{"compound": "CdI2-type germanium ditelluride", "system": "(10-11) slab", "method": "r2SCAN+rVV10", "E_surf [J m⁻²]": 0.28}
{"compound": "HfOSe", "space_group": "P213", "system": "(110) slab", "method": "r2SCAN+rVV10", "E_surf [J m⁻²]": 1.00}